Simulation summary

[r²SCAN+D3(BJ)] AgCdSbS4 [I-4]: CBM effective mass = 0.29 m_e
[DFT (r2SCAN)] Rh2Ca2Ge [C2/c]: absorptive part of the interband relative permittivity at 3 eV = 10, absorptive part of the interband relative permittivity at 5 eV = 4.9
[r²SCAN+U] Na2FeSO4F3 [P2_1/m]: shear modulus = 24.2 GPa, E-modulus = 59.0 GPa, Poisson ratio (ν) = 0.22, volumetric mass density = 3.12 g/cm3, inverse volume compressibility = 31.2 GPa, A_U = 1.4
[r²SCAN+rVV10] CuSbAs2 [I-42d]: bulk modulus B = 70 GPa
[DFT (r2SCAN)] CsGaS2-mC64 [C2/c], (11-1) surface: surface energy σ = 0.35 J/m2
[HSE06+SOC] Al5W [P6_322]: intrinsic Seebeck coefficient along the a axis at 300 K = 1 μV/K, intrinsic Seebeck coefficient along the a axis at 900 K = 1 μV/K, intrinsic S_cc(300 K) = -2 μV/K, intrinsic S_cc(600 K) = -5 μV/K
[r²SCAN+U] CoFrPO4 [Pna2_1]: P–O nearest-neighbor distance = 1.53 Å, Co–O nearest-neighbor distance = 1.95 Å, Fr–O nearest-neighbor distance = 3.10 Å
[harmonic phonons (r²SCAN, with PBEsol's Born charges)] Na2HgF6 [Pnnm]: softest optical mode frequency at the Γ point (r2SCAN, negative for an unstable mode) = 46 cm-1, highest Γ-point phonon frequency without LO-TO splitting (r2SCAN) = 493 cm-1, lowest wavenumber of the cell-doubling phonons calculated with r2SCAN (negative if imaginary) = 25 cm-1, most negative vibrational frequency with the r2SCAN meta-GGA (0 if all frequencies are real) = 0 cm-1, maximum phonon wavenumber at the r2SCAN level = 495 cm-1, average phonon frequency (r2SCAN) = 224 cm-1
[DFT (r2SCAN)] Ta2S3 [P6322]: principal component of the electric field gradient at the sulfur site = 2.01 ×10²¹ V/m², η of the EFG at S = 0.38, magnitude of the S quadrupole coupling constant = 3.38 MHz, frequency of the uppermost S NQR line = 1.73 MHz
[HSE06+SOC] hexagonal Ge2Sb2Te5: undoped Seebeck coefficient at 300 K = 127 μV/K
[MVS] Hf2TiS2Se4 [P-3m1], neutral Ti vacancy, 36-atom cell: density of electronic states g(E) within roughly 0.4 eV on either side of the Fermi level = 0.282 states/eV per atom
[DFT (r2SCAN)] Ir2Ni2Ti3 [C2/m]: absorptive part of the interband relative permittivity at 0.5 eV = 71, absorptive part of the interband relative permittivity at 0.75 eV = 58, absorptive part of the interband relative permittivity at 1 eV = 37, absorptive part of the interband relative permittivity at 1.25 eV = 32, absorptive part of the interband relative permittivity at 1.5 eV = 35, absorptive part of the interband relative permittivity at 2 eV = 31